First-principles data

rhombohedral Ga2SnSiSe2 (R3m, rhombohedral) | rVV10 (remark: without LO-TO splitting) | highest Γ-point phonon frequency: 367 cm^-1
monoclinic BaFeN2 (C2/c, monoclinic) | r2SCAN meta-GGA (remark: without LO-TO splitting) | highest Γ-point phonon frequency: 729 cm^-1